Calculated properties

[DFT (r2SCAN)] crystalline Hf₃MoN₄/a-Al₂O₃ stack (remark: a learned potential made the glass; this method failed its lab check): effective work function of the metal on the dielectric = 4.900 eV
[DFT (r2SCAN)] Ca₃Mo/a-HfO₂ stack (remark: a learned potential made the glass; this method failed a lab check: effective work function on HfO₂): effective work function of the metal on the dielectric = 3.280 eV
[DFT (r2SCAN)] crystalline W3Zr on amorphous HfO2 with 2 O/nm² between them (remark: a learned potential made the glass; this method failed its lab check): effective work function of the metal on the dielectric = 4.033 eV
[DFT (r2SCAN)] crystalline W₃TaN₄/a-HfSiO₄ stack, interfacial oxygen 2 nm⁻² (remark: a learned potential made the glass; this method failed its lab check): effective work function of the metal on the dielectric = 5.700 eV
[DFT (r2SCAN)] V/a-ZrO₂ stack (remark: a learned potential made the glass; this method failed a lab check: effective work function on HfO₂): effective work function of the metal on the dielectric = 3.88 eV
[DFT (r2SCAN)] crystalline Ta3YN4 on amorphous Al2O3 (remark: a learned potential made the glass; this method failed its lab check): effective work function of the metal on the dielectric = 3.474 eV